DFT results

Crystal, Space group, System, Functional, Average Mg 2p3/2 screening shift [eV]
LiMgPt2, Fm-3m, element: Mg, DFT (r2SCAN), 0.47